Calculated properties

crystal & space group & case & method & lowest ω$_{opt}$(Γ) (< 0 if imaginary) [cm-1] \\
\hline
AuCd$_5$ & P$\bar{6}$2m & - & DFT-r2SCAN & 53.85 \\
Ti2Mo2C3 & C2/m & - & DFT-HSE06 & 190.4 \\
CuHf$_2$Ru & Fm$\bar{3}$m & [110] axis strained uniaxially by -0.8% & DFT-HSE06 & 119.7 \\
C$_{10}$H$_4$Br$_2$N$_4$S$_4$ & P2$_1$/c & at 1 gigapascals & r²SCAN+D3(BJ) & 35.58 \\